Calculated properties

Compound & Symmetry & Functional & Result \\
\hline
LuIn(BO$_3$)$_2$ & No. 148 & r2SCAN & electrons per atom (filled shells, In 5p) 0.7; band centre from the valence band top (filled shells, In 5p) -4.02 eV; electrons per atom (filled shells, B 2p) 1.0; band centre from the valence band top (filled shells, B 2p) -4.46 eV; electrons per atom (filled shells, O 2p) 4.9; band centre from the valence band top (filled shells, O 2p) -2.79 eV \\
Hf$_8$Co$_3$Pd intermetallic & No. 21 & r2SCAN & electrons per atom (filled shells, Hf 5d) 3.0; band centre from the Fermi level (filled shells, Hf 5d) -1.84 eV; electrons per atom (filled shells, Co 3d) 7.8; band centre from the Fermi level (filled shells, Co 3d) -2.15 eV; electrons per atom (filled shells, Pd 4d) 9.1; band centre from the Fermi level (filled shells, Pd 4d) -4.56 eV \\